DFT results

TaNbSn (space group Cmcm)
functional: PBEsol, quasi-harmonic to first order, at constant pressure, with the electrons' part, if any
heat capacity at constant pressure at 300 K by PBEsol: 73.2 J/(mol K)